Computed values

AgAl5Te8 (space group P-42m) by HSE06 with spin–orbit coupling -> undoped conductivity σ along lattice vector a divided by scattering time τ at 900 K 0.00076 ×10¹⁸ per Ω m s, c-axis electrical conductivity per relaxation time σ/τ of the undoped material at 900 K 0.00027 ×10¹⁸ per Ω m s
tantalum diarsenide (TaAs2) (space group C2/m) by HSE06 with spin–orbit coupling -> undoped electrical conductivity normalised by relaxation time τ (third principal axis, 300 K) 4.2 ×10¹⁸ per Ω m s, undoped electrical conductivity normalised by relaxation time τ (third principal axis, 600 K) 9.1 ×10¹⁸ per Ω m s, undoped electrical conductivity normalised by relaxation time τ (third principal axis, 900 K) 15 ×10¹⁸ per Ω m s
iridium diphosphide (IrP2) (space group P21/c) by HSE06 with spin–orbit coupling -> intrinsic conductivity per unit relaxation time (σ/τ) along the best-conducting principal axis at T = 600 K 8.7e-05 ×10¹⁸ per Ω m s, intrinsic conductivity per unit relaxation time (σ/τ) along the best-conducting principal axis at T = 900 K 0.0073 ×10¹⁸ per Ω m s, relaxation-time-normalized conductivity at 600 K (undoped, second-highest principal value) 7.3e-05 ×10¹⁸ per Ω m s, relaxation-time-normalized conductivity at 900 K (undoped, second-highest principal value) 0.0061 ×10¹⁸ per Ω m s, undoped electrical conductivity normalised by relaxation time τ (third principal axis, 600 K) 5.4e-05 ×10¹⁸ per Ω m s, undoped electrical conductivity normalised by relaxation time τ (third principal axis, 900 K) 0.0051 ×10¹⁸ per Ω m s
Cd5ZnO6 (space group C2/m) by HSE06 with spin–orbit coupling -> intrinsic σ/τ at 600 K 0.00063 ×10¹⁸ per Ω m s, intrinsic σ/τ at 900 K 0.032 ×10¹⁸ per Ω m s
ottemannite Sn2S3 (space group Pnma) by HSE06 with spin–orbit coupling -> undoped conductivity σ along lattice vector a divided by scattering time τ at 600 K 8e-05 ×10¹⁸ per Ω m s, undoped conductivity σ along lattice vector a divided by scattering time τ at 900 K 0.0071 ×10¹⁸ per Ω m s, ratio of b-axis electrical conductivity to relaxation time at 600 K without doping 0.00011 ×10¹⁸ per Ω m s, ratio of b-axis electrical conductivity to relaxation time at 900 K without doping 0.010 ×10¹⁸ per Ω m s, c-axis electrical conductivity per relaxation time σ/τ of the undoped material at 600 K 7.8e-05 ×10¹⁸ per Ω m s, c-axis electrical conductivity per relaxation time σ/τ of the undoped material at 900 K 0.0064 ×10¹⁸ per Ω m s
1T-PtS2 (space group P-3m1) by HSE06 with spin–orbit coupling -> undoped conductivity σ along lattice vector a divided by scattering time τ at 600 K 5.5e-05 ×10¹⁸ per Ω m s, undoped conductivity σ along lattice vector a divided by scattering time τ at 900 K 0.0077 ×10¹⁸ per Ω m s, c-axis electrical conductivity per relaxation time σ/τ of the undoped material at 600 K 6.1e-05 ×10¹⁸ per Ω m s, c-axis electrical conductivity per relaxation time σ/τ of the undoped material at 900 K 0.0079 ×10¹⁸ per Ω m s
InGeS3 (space group P-31m) by r2SCAN with spin–orbit coupling -> undoped conductivity σ along lattice vector a divided by scattering time τ at 900 K 0.0011 ×10¹⁸ per Ω m s, c-axis electrical conductivity per relaxation time σ/τ of the undoped material at 900 K 0.00096 ×10¹⁸ per Ω m s
Cu2ScInO4 (space group P-3m1) by r2SCAN with spin–orbit coupling (remark: The undoped crystal's own electrons and holes change the coefficient by 10 μV/K or more up to 10¹⁹ per cm³ at 900 K, and the second set's often at heavier doping and lower temperature too. Those values hang on the gap, and on giving electrons and holes the same relaxation time. r2SCAN usually makes a gap too narrow. HSE06 gives these bands a gap of 2.10 eV) -> intrinsic σ/τ at 600 K 0.00069 ×10¹⁸ per Ω m s, intrinsic σ/τ at 900 K 0.032 ×10¹⁸ per Ω m s
YPtGe2 (space group Immm) by r2SCAN with spin–orbit coupling (remark: The undoped crystal's own electrons and holes change the coefficient by 10 μV/K or more up to 10²¹ per cm³ at 300 K, up to 10²¹ at 600 K and up to 10²¹ at 900 K, and the second set's often at heavier doping and lower temperature too. Those values hang on the overlap, and on giving electrons and holes the same relaxation time. HSE06 gives these bands no gap) -> undoped conductivity σ along lattice vector a divided by scattering time τ at 300 K 310 ×10¹⁸ per Ω m s, undoped conductivity σ along lattice vector a divided by scattering time τ at 600 K 310 ×10¹⁸ per Ω m s, undoped conductivity σ along lattice vector a divided by scattering time τ at 900 K 320 ×10¹⁸ per Ω m s, ratio of b-axis electrical conductivity to relaxation time at 300 K without doping 90 ×10¹⁸ per Ω m s, ratio of b-axis electrical conductivity to relaxation time at 600 K without doping 89 ×10¹⁸ per Ω m s, ratio of b-axis electrical conductivity to relaxation time at 900 K without doping 91 ×10¹⁸ per Ω m s
AgCuIn2Te2Se2 (space group C2) by r2SCAN with spin–orbit coupling (remark: The undoped crystal's own electrons and holes change the coefficient by 10 μV/K or more up to 10¹⁸ per cm³ at 300 K, up to 10¹⁹ at 600 K and up to 10²⁰ at 900 K, and the second set's often at heavier doping and lower temperature too. Those values, of which some even have their sign reversed, hang on the gap, and on giving electrons and holes the same relaxation time. r2SCAN usually makes a gap too narrow. HSE06 gives these bands a gap of 0.65 eV) -> undoped electrical conductivity normalised by relaxation time τ (third principal axis, 300 K) 0.053 ×10¹⁸ per Ω m s, undoped electrical conductivity normalised by relaxation time τ (third principal axis, 600 K) 0.50 ×10¹⁸ per Ω m s, undoped electrical conductivity normalised by relaxation time τ (third principal axis, 900 K) 1.3 ×10¹⁸ per Ω m s
silicon monosulfide (SiS) (space group Cmc21) by HSE06 with spin–orbit coupling -> intrinsic σ/τ at 600 K 0.0019 ×10¹⁸ per Ω m s, intrinsic σ/τ at 900 K 0.050 ×10¹⁸ per Ω m s
Al4SbAs3 (space group P-43m) by r2SCAN with spin–orbit coupling (remark: The undoped crystal's own electrons and holes change the coefficient by 10 μV/K or more up to 10¹⁸ per cm³ at 900 K, and the second set's often at heavier doping and lower temperature too. Those values hang on the gap, and on giving electrons and holes the same relaxation time. r2SCAN usually makes a gap too narrow. HSE06 gives these bands a gap of 1.21 eV) -> intrinsic σ/τ at 600 K 0.00031 ×10¹⁸ per Ω m s, intrinsic σ/τ at 900 K 0.013 ×10¹⁸ per Ω m s
BaAu2GeTe4 (space group I222) by r2SCAN with spin–orbit coupling (remark: The undoped crystal's own electrons and holes change the coefficient by 10 μV/K or more up to 10¹⁹ per cm³ at 300 K, up to 10²⁰ at 600 K and up to 10²⁰ at 900 K, and the second set's often at heavier doping and lower temperature too. Those values hang on the overlap, and on giving electrons and holes the same relaxation time. r2SCAN can close a real gap. HSE06 gives these bands a gap of 0.11 eV) -> undoped conductivity σ along lattice vector a divided by scattering time τ at 300 K 2.5 ×10¹⁸ per Ω m s, undoped conductivity σ along lattice vector a divided by scattering time τ at 600 K 4.1 ×10¹⁸ per Ω m s, undoped conductivity σ along lattice vector a divided by scattering time τ at 900 K 6.0 ×10¹⁸ per Ω m s, ratio of b-axis electrical conductivity to relaxation time at 300 K without doping 4.0 ×10¹⁸ per Ω m s, ratio of b-axis electrical conductivity to relaxation time at 600 K without doping 6.6 ×10¹⁸ per Ω m s, ratio of b-axis electrical conductivity to relaxation time at 900 K without doping 9.3 ×10¹⁸ per Ω m s
CuPtPS2 (space group Cmc21) by HSE06 with spin–orbit coupling -> intrinsic σ/τ at 600 K 0.0054 ×10¹⁸ per Ω m s, intrinsic σ/τ at 900 K 0.11 ×10¹⁸ per Ω m s
GeSi2As3 (space group C2/m) by r2SCAN with spin–orbit coupling (remark: The undoped crystal's own electrons and holes change the coefficient by 10 μV/K or more up to 10¹⁸ per cm³ at 900 K, and the second set's often at heavier doping and lower temperature too. Those values hang on the gap, and on giving electrons and holes the same relaxation time. r2SCAN usually makes a gap too narrow. HSE06 gives these bands a gap of 1.24 eV) -> intrinsic conductivity per unit relaxation time (σ/τ) along the best-conducting principal axis at T = 600 K 0.0017 ×10¹⁸ per Ω m s, intrinsic conductivity per unit relaxation time (σ/τ) along the best-conducting principal axis at T = 900 K 0.053 ×10¹⁸ per Ω m s, relaxation-time-normalized conductivity at 600 K (undoped, second-highest principal value) 0.0014 ×10¹⁸ per Ω m s, relaxation-time-normalized conductivity at 900 K (undoped, second-highest principal value) 0.047 ×10¹⁸ per Ω m s, undoped electrical conductivity normalised by relaxation time τ (third principal axis, 600 K) 0.0010 ×10¹⁸ per Ω m s, undoped electrical conductivity normalised by relaxation time τ (third principal axis, 900 K) 0.032 ×10¹⁸ per Ω m s
IrBi2 (space group P21/c) by HSE06 with spin–orbit coupling -> undoped electrical conductivity normalised by relaxation time τ (third principal axis, 300 K) 0.18 ×10¹⁸ per Ω m s, undoped electrical conductivity normalised by relaxation time τ (third principal axis, 600 K) 0.99 ×10¹⁸ per Ω m s, undoped electrical conductivity normalised by relaxation time τ (third principal axis, 900 K) 3.0 ×10¹⁸ per Ω m s
K4ZnP2 (space group R-3m) by r2SCAN with spin–orbit coupling (remark: The undoped crystal's own electrons and holes change the coefficient by 10 μV/K or more up to 10¹⁸ per cm³ at 900 K, and the second set's often at heavier doping and lower temperature too. Those values hang on the gap, and on giving electrons and holes the same relaxation time. r2SCAN usually makes a gap too narrow. HSE06 gives these bands a gap of 1.69 eV) -> undoped conductivity σ along lattice vector a divided by scattering time τ at 900 K 0.0031 ×10¹⁸ per Ω m s, c-axis electrical conductivity per relaxation time σ/τ of the undoped material at 900 K 0.0036 ×10¹⁸ per Ω m s
La2Ni5C3 (space group P4/mbm) by r2SCAN with spin–orbit coupling (remark: The undoped crystal's own electrons and holes change the coefficient by 10 μV/K or more up to 10²¹ per cm³ at 300 K, up to 10²¹ at 600 K and up to 10²¹ at 900 K, and the second set's often at heavier doping and lower temperature too. Those values hang on the overlap, and on giving electrons and holes the same relaxation time. r2SCAN can close a real gap) -> intrinsic σ/τ at 300 K 22 ×10¹⁸ per Ω m s, intrinsic σ/τ at 600 K 33 ×10¹⁸ per Ω m s, intrinsic σ/τ at 900 K 46 ×10¹⁸ per Ω m s
NdIrSi3 (space group I4mm) by DFT-HSE06 -> intrinsic σ/τ at 300 K 390 ×10¹⁸ per Ω m s, intrinsic σ/τ at 600 K 390 ×10¹⁸ per Ω m s, intrinsic σ/τ at 900 K 390 ×10¹⁸ per Ω m s
ZnScRhO4 (space group Imma) by r2SCAN with spin–orbit coupling (remark: The undoped crystal's own electrons and holes change the coefficient by 10 μV/K or more up to 10¹⁸ per cm³ at 900 K, and the second set's often at heavier doping and lower temperature too. Those values hang on the gap, and on giving electrons and holes the same relaxation time. r2SCAN usually makes a gap too narrow. HSE06 gives these bands a gap of 2.66 eV) -> intrinsic σ/τ at 600 K 6.7e-05 ×10¹⁸ per Ω m s, intrinsic σ/τ at 900 K 0.0058 ×10¹⁸ per Ω m s
Cu2SnO3 (space group Imm2) by r2SCAN with spin–orbit coupling (remark: The undoped crystal's own electrons and holes change the coefficient by 10 μV/K or more up to 10²¹ per cm³ at 300 K, up to 10²¹ at 600 K and up to 10²¹ at 900 K, and the second set's often at heavier doping and lower temperature too. Those values, of which some even have their sign reversed, hang on the overlap, and on giving electrons and holes the same relaxation time. r2SCAN can close a real gap. HSE06 gives these bands no gap) -> intrinsic σ/τ at 300 K 15 ×10¹⁸ per Ω m s, intrinsic σ/τ at 600 K 20 ×10¹⁸ per Ω m s, intrinsic σ/τ at 900 K 26 ×10¹⁸ per Ω m s
Ba3SrBi2O9 (space group P-3m1) by r2SCAN with spin–orbit coupling (remark: The undoped crystal's own electrons and holes change the coefficient by 10 μV/K or more up to 10¹⁸ per cm³ at 600 K and up to 10²⁰ at 900 K, and the second set's often at heavier doping and lower temperature too. Those values, of which some even have their sign reversed, hang on the gap, and on giving electrons and holes the same relaxation time. r2SCAN usually makes a gap too narrow) -> intrinsic σ/τ at 600 K 0.020 ×10¹⁸ per Ω m s, intrinsic σ/τ at 900 K 0.30 ×10¹⁸ per Ω m s
Bi2In4S9 (space group P21/m) by r2SCAN with spin–orbit coupling -> intrinsic σ/τ at 900 K 0.00016 ×10¹⁸ per Ω m s
CaIrIn4 (space group Pmma) by r2SCAN with spin–orbit coupling (remark: The undoped crystal's own electrons and holes change the coefficient by 10 μV/K or more up to 10²¹ per cm³ at 300 K, up to 10²¹ at 600 K and up to 10²¹ at 900 K, and the second set's often at heavier doping and lower temperature too. Those values, of which some even have their sign reversed, hang on the overlap, and on giving electrons and holes the same relaxation time. HSE06 gives these bands no gap) -> intrinsic σ/τ at 300 K 220 ×10¹⁸ per Ω m s, intrinsic σ/τ at 600 K 220 ×10¹⁸ per Ω m s, intrinsic σ/τ at 900 K 220 ×10¹⁸ per Ω m s
AuGeAs (space group C2) by HSE06 with spin–orbit coupling -> intrinsic conductivity per unit relaxation time (σ/τ) along the best-conducting principal axis at T = 300 K 0.00049 ×10¹⁸ per Ω m s, intrinsic conductivity per unit relaxation time (σ/τ) along the best-conducting principal axis at T = 600 K 0.15 ×10¹⁸ per Ω m s, intrinsic conductivity per unit relaxation time (σ/τ) along the best-conducting principal axis at T = 900 K 1.4 ×10¹⁸ per Ω m s, relaxation-time-normalized conductivity at 300 K (undoped, second-highest principal value) 0.00033 ×10¹⁸ per Ω m s, relaxation-time-normalized conductivity at 600 K (undoped, second-highest principal value) 0.087 ×10¹⁸ per Ω m s, relaxation-time-normalized conductivity at 900 K (undoped, second-highest principal value) 0.81 ×10¹⁸ per Ω m s
CdSbS2Br (space group C2/m) by r2SCAN with spin–orbit coupling -> intrinsic conductivity per unit relaxation time (σ/τ) along the best-conducting principal axis at T = 900 K 0.00048 ×10¹⁸ per Ω m s, relaxation-time-normalized conductivity at 900 K (undoped, second-highest principal value) 5.4e-05 ×10¹⁸ per Ω m s, undoped electrical conductivity normalised by relaxation time τ (third principal axis, 900 K) 3.8e-05 ×10¹⁸ per Ω m s
ZnSnAsP (space group R3m) by HSE06 with spin–orbit coupling -> undoped conductivity σ along lattice vector a divided by scattering time τ at 300 K 1.6e-05 ×10¹⁸ per Ω m s, undoped conductivity σ along lattice vector a divided by scattering time τ at 600 K 0.013 ×10¹⁸ per Ω m s, undoped conductivity σ along lattice vector a divided by scattering time τ at 900 K 0.17 ×10¹⁸ per Ω m s, c-axis electrical conductivity per relaxation time σ/τ of the undoped material at 300 K 1e-05 ×10¹⁸ per Ω m s, c-axis electrical conductivity per relaxation time σ/τ of the undoped material at 600 K 0.0084 ×10¹⁸ per Ω m s, c-axis electrical conductivity per relaxation time σ/τ of the undoped material at 900 K 0.11 ×10¹⁸ per Ω m s
Cu2MgRh4S8 (space group R-3m) by r2SCAN with spin–orbit coupling (remark: The undoped crystal's own electrons and holes change the coefficient by 10 μV/K or more up to 10¹⁸ per cm³ at 300 K, up to 10²⁰ at 600 K and up to 10²¹ at 900 K, and the second set's often at heavier doping and lower temperature too. Those values, of which some even have their sign reversed, hang on the gap, and on giving electrons and holes the same relaxation time. r2SCAN usually makes a gap too narrow. HSE06 gives these bands a gap of 0.98 eV) -> intrinsic σ/τ at 300 K 0.010 ×10¹⁸ per Ω m s, intrinsic σ/τ at 600 K 0.70 ×10¹⁸ per Ω m s, intrinsic σ/τ at 900 K 3.3 ×10¹⁸ per Ω m s
magnesium indium telluride (MgIn2Te4) (space group I-4) by r2SCAN with spin–orbit coupling -> intrinsic σ/τ at 900 K 0.00067 ×10¹⁸ per Ω m s
NaCdAs (space group Pnma) by HSE06 with spin–orbit coupling -> intrinsic σ/τ at 300 K 0.049 ×10¹⁸ per Ω m s, intrinsic σ/τ at 600 K 0.48 ×10¹⁸ per Ω m s, intrinsic σ/τ at 900 K 1.3 ×10¹⁸ per Ω m s
RuGa2 (space group Fddd) by HSE06 with spin–orbit coupling -> undoped conductivity σ along lattice vector a divided by scattering time τ at 600 K 0.050 ×10¹⁸ per Ω m s, undoped conductivity σ along lattice vector a divided by scattering time τ at 900 K 0.56 ×10¹⁸ per Ω m s, ratio of b-axis electrical conductivity to relaxation time at 600 K without doping 0.025 ×10¹⁸ per Ω m s, ratio of b-axis electrical conductivity to relaxation time at 900 K without doping 0.30 ×10¹⁸ per Ω m s, c-axis electrical conductivity per relaxation time σ/τ of the undoped material at 600 K 0.027 ×10¹⁸ per Ω m s, c-axis electrical conductivity per relaxation time σ/τ of the undoped material at 900 K 0.32 ×10¹⁸ per Ω m s
InSnTe (space group R-3m) by r2SCAN with spin–orbit coupling (remark: The undoped crystal's own electrons and holes change the coefficient by 10 μV/K or more up to 10¹⁸ per cm³ at 300 K, up to 10¹⁹ at 600 K and up to 10¹⁹ at 900 K, and the second set's often at heavier doping and lower temperature too. Those values, of which some even have their sign reversed, hang on the gap, and on giving electrons and holes the same relaxation time. r2SCAN usually makes a gap too narrow. HSE06 gives these bands a gap of 0.20 eV) -> intrinsic σ/τ at 300 K 0.27 ×10¹⁸ per Ω m s, intrinsic σ/τ at 600 K 0.93 ×10¹⁸ per Ω m s, intrinsic σ/τ at 900 K 2.0 ×10¹⁸ per Ω m s